Calculated properties

## LaFeSi (Pnma, no. 62)
DFT-r2SCAN results
electrons per atom (filled shells, Si 3p): 3.0
band centre from the Fermi level (filled shells, Si 3p): -2.63 eV

## CoSb2O3Br2 (P-1, no. 2)
r²SCAN+U+rVV10 results
electrons per atom (filled shells, Co 3d): 7.2
band centre from the valence band top (filled shells, Co 3d): -3.07 eV
electrons per atom (filled shells, Sb 5s): 1.6
band centre from the valence band top (filled shells, Sb 5s): -6.63 eV
electrons per atom (filled shells, Sb 5p): 1.6
band centre from the valence band top (filled shells, Sb 5p): -3.74 eV

## CePdGa (Pnma, no. 62)
DFT-r2SCAN results
electrons per atom (filled shells, Ce 5d): 2.2
band centre from the Fermi level (filled shells, Ce 5d): -2.48 eV
electrons per atom (filled shells, Ce 4f): 1.2
band centre from the Fermi level (filled shells, Ce 4f): -0.33 eV
electrons per atom (filled shells, Pd 4d): 9.2
band centre from the Fermi level (filled shells, Pd 4d): -3.55 eV

## RbK3Cd2H8 (P-3m1, no. 164)
DFT-r2SCAN results
electrons per atom (filled shells, Rb 4p): 6.0
band centre from the valence band top (filled shells, Rb 4p): -10.23 eV
electrons per atom (filled shells, K 3p): 6.0
band centre from the valence band top (filled shells, K 3p): -13.19 eV
electrons per atom (filled shells, Cd 4d): 10
band centre from the valence band top (filled shells, Cd 4d): -6.72 eV

## Sr2ZnSi2 (C2/m, no. 12)
DFT-r2SCAN results
electrons per atom (filled shells, Zn 3d): 10
band centre from the Fermi level (filled shells, Zn 3d): -7.67 eV
electrons per atom (filled shells, Si 3p): 3.8
band centre from the Fermi level (filled shells, Si 3p): -2.32 eV

## HfIrZnAl (F-43m, no. 216)
DFT-r2SCAN results
electrons per atom (filled shells, Hf 5d): 3.5
band centre from the valence band top (filled shells, Hf 5d): -2.91 eV
electrons per atom (filled shells, Ir 5d): 8.1
band centre from the valence band top (filled shells, Ir 5d): -3.22 eV
electrons per atom (filled shells, Zn 3d): 9.9
band centre from the valence band top (filled shells, Zn 3d): -8.01 eV

## Ba3Pt2Sn4 (C2/m, no. 12)
DFT-r2SCAN results
electrons per atom (filled shells, Ba 5p): 6.0
band centre from the Fermi level (filled shells, Ba 5p): -13.71 eV
electrons per atom (filled shells, Pt 5d): 9.3
band centre from the Fermi level (filled shells, Pt 5d): -2.81 eV
electrons per atom (filled shells, Sn 5s): 1.6
band centre from the Fermi level (filled shells, Sn 5s): -7.23 eV

## Sc3Ir4Si4 (Immm, no. 71)
DFT-r2SCAN results
electrons per atom (filled shells, Sc 3d): 1.9
band centre from the Fermi level (filled shells, Sc 3d): -2.43 eV
electrons per atom (filled shells, Ir 5d): 8.1
band centre from the Fermi level (filled shells, Ir 5d): -3.39 eV
electrons per atom (filled shells, Si 3p): 3.0
band centre from the Fermi level (filled shells, Si 3p): -4.05 eV

## LaPt4Zn2Al (R-3m, no. 166)
DFT-r2SCAN results
electrons per atom (filled shells, Zn 3d): 10
band centre from the Fermi level (filled shells, Zn 3d): -7.25 eV
electrons per atom (filled shells, Al 3p): 2.3
band centre from the Fermi level (filled shells, Al 3p): -5.02 eV

## Y2NiSb4 (P-4m2)
r²SCAN+rVV10 results
electrons per atom (filled shells, Y 4d): 2.2
band centre from the Fermi level (filled shells, Y 4d): -2.58 eV
electrons per atom (filled shells, Ni 3d): 8.9
band centre from the Fermi level (filled shells, Ni 3d): -2.08 eV
electrons per atom (filled shells, Sb 5s): 1.6
band centre from the Fermi level (filled shells, Sb 5s): -9.43 eV

## C18H18N2S2 (Cc, no. 9)
r²SCAN+rVV10 results
electrons per atom (filled shells, S 3p): 4.1
band centre from the valence band top (filled shells, S 3p): -2.18 eV

## ZrMn4As2 (P42/mnm, no. 136)
DFT-r2SCAN results
electrons per atom (filled shells, As 4p): 4.0
band centre from the Fermi level (filled shells, As 4p): -5.02 eV